With r2SCAN, we obtain for InTi₄ (space group Immm) a plasma energy of 2.62 eV, a root mean square (RMS) electron velocity on the Fermi surface of 2.74 ×10⁵ m/s, a bulk resistivity × electron mean free path of 20.5 ×10⁻¹⁶ Ω m², a ħω_p,min of 1.59 eV, an ω_p,max of 3.40 eV and a ρλ product along the best axis of 12.2 ×10⁻¹⁶ Ω m².

Calculations on Se_{S} in PtS₂ (platinum disulfide) (space group R-3m) (at the defect's most favorable μ limit) with r²SCAN+rVV10 with HSE06 band edges yield a defect formation energy at mid-gap of 0.14 eV.

Calculations on AgAu3Zn8 (space group Fmmm) with r2SCAN yield a color coordinate L* of 91, a color coordinate a* of -3, a color parameter b* of 12 and a colour coordinate C* (CIELAB) of 12.

Calculations on CaRb₂Se₂ (space group Ibam) with r²SCAN+rVV10 yield a m_e*[001] of 0.30 mₑ, a m_e* along a of 0.33 mₑ and a m_e* along b of 0.38 mₑ.

Calculations on Ga₄HgSb₄Se (space group R3m) with r²SCAN+rVV10 yield a bulk modulus K of 55 GPa.

Calculations on antifluorite Rh₂P (100) grown on cubic InAs (100) with r²SCAN+rVV10 yield a minimum distance across the interface d_min of 2.35 angstrom and an interface dipole barrier of -0.913 eV.

With HSE03, we obtain for Au₄Pt₂Ba (space group I4/mmm) a computed electronic band gap of 0.00 eV.

With r²SCAN+rVV10, we obtain for C₈H₅CuN₇O₂ (space group P-1) a N 2p PDOS per atom integrated over occupied states of 3.0, an occupied N 2p band centre relative to the VBM of -5.01 eV, a H 1s PDOS per atom integrated over occupied states of 0.7 and an occupied H 1s band centre relative to the VBM of -6.65 eV.

Calculations on ScK₂IO₆ (space group Fm-3m) with r2SCAN yield an average volume per atom of 12.7 A^3/atom.

With HSE06, we obtain for PuPaN₂Se (space group I4mm) a computed electronic band gap of 1.56 eV.

With r²SCAN+rVV10, we obtain for Ge₃Si₅ (space group P-3m1) a formation enthalpy of 0.03 eV/atom.

Calculations on Y₄Si₃GeO₁₄ (space group Pm) with r2SCAN (remark: doubtful) yield a harmonic average of the effective mass of holes over crystal directions of 4.586 mₑ.

Calculations on FrN₄ (space group P6/mmm) with r²SCAN+rVV10 yield a formation enthalpy of -0.21 eV/atom.

Calculations on LaOCl on ZrS3 with r²SCAN+rVV10 with HSE06 band edges (remark: this method failed a lab check: barrier for holes) yield a VBO (ZrS₃ relative to LaOCl) of 1.43 eV.

Calculations on BiHf₄SbP₂ (space group P-6m2) with r2SCAN yield a second-order elastic constant C11 of 189 GPa, a second-order elastic constant C12 of 79.2 GPa, a second-order elastic constant C13 of 94.5 GPa, a second-order elastic constant C33 of 211 GPa and a second-order elastic constant C44 of 112 GPa.

Calculations on Mo₃W₅ (space group P4/mmm) with r2SCAN yield a shear modulus of 150 GPa, a Young's modulus E of 386 GPa, a Poisson's ratio (μ) of 0.29, a ρ_calc of 15.9 g cm⁻³, a bulk modulus −V(∂P/∂V) of 303 GPa and a Ranganathan–Ostoja-Starzewski anisotropy index of 0.08.

With r2SCAN, we obtain for Nb3Mn3Ge2Si (space group P-62m) a Mn quadrupolar coupling magnitude of 11.2 MHz, a highest-frequency Mn NQR line of 3.15 MHz, a Ge-site V_zz of -0.54 ×10²¹ V/m², a germanium electric field gradient (EFG) asymmetry parameter of 0.98, a Ge quadrupolar coupling magnitude of 2.54 MHz and a highest-frequency Ge NQR line of 0.388 MHz.

With Boltzmann equation in r²SCAN+rVV10, with Hg's mass set to 65.4, we obtain for CdHgMg₂Se₄ (space group I-42m) (temperature: 300, mass of: Hg, mass: 65.4) an average lattice thermal conductivity at 300 K (BTE, r2SCAN) with the atomic mass of one element changed of 3.18 W m⁻¹ K⁻¹, a largest eigenvalue of κ_lat (r2SCAN, phonon BTE, T = 300 K, one element's mass altered) of 3.52 W m⁻¹ K⁻¹, a minimum over directions of the lattice thermal conductivity κ_l at 300 K from r2SCAN Boltzmann transport with mass substitution on one element of 2.50 W m⁻¹ K⁻¹, a ratio of κ_ph along the most conductive direction to that along the least conductive at 300 K with one element assigned a different mass (Boltzmann transport, r²SCAN meta-GGA) of 1.40, an isotopically pure average lattice thermal conductivity at 300 K (r2SCAN, BTE, one element's mass changed) of 3.23 W m⁻¹ K⁻¹ and an average phonon linewidth-to-frequency ratio at 300 K from the r2SCAN Boltzmann transport equation with the mass of one element modified of 2.13 %.

With r²SCAN+rVV10 with HSE06 band edges, we obtain for P4/mmm MnGa(001) on Cmcm SnSe(010) (remark: this method failed a lab check: a barrier's change between two metals on one substrate) an E_c − E_F at the interface of 0.42 eV and an E_F − E_v at the interface of 0.07 eV.

With r2SCAN, we obtain for AlPd₄Mn (space group Cmmm) an avg. Bader vol. (Mn) of 10.2 Å^3, an avg. Bader vol. (Pd) of 17.8 Å^3 and an avg. Bader vol. (Al) of 6.3 Å^3.

With r²SCAN+U, we obtain for ReCrLaO₆ (space group P-31c) a conduction-band effective mass of 2.50 mₑ.

Calculations on C_{O} in amorphous O₆₃.₆₄Zr₁₈.₁₈Al₁₈.₁₈ (site-averaged) with HSE06 (remark: this method missed its lab check; a learned potential made the glass) yield an unrelaxed charge transition level from E_VBM, +2 → +1 in the +2 geometry of 4.18 eV, a vertical charge transition level below the CBM, charge +2 to +1 of 1.08 eV, an unrelaxed charge transition level from E_VBM, +1 → +2 in the +1 geometry of 1.39 eV, a vertical charge transition level below the CBM, charge +1 to +2 of 3.88 eV, an unrelaxed charge transition level from E_VBM, +1 → 0 in the +1 geometry of 4.48 eV and a vertical charge transition level below the CBM, charge +1 to 0 of 0.79 eV.

With r2SCAN, we obtain for HgAg₂SiS₄ (space group I-42m) (remark: signs depend on the cell's orientation) a Pockels tensor component r63 (electronic part) of 1.58 pm/V and a Pockels tensor component r41 (electronic part) of 1.73 pm/V.

With rMS-RPBEl, we obtain for Co₃Mn₂Si (space group P6₃/mmc) an average volume per atom of 12.1 A^3/atom.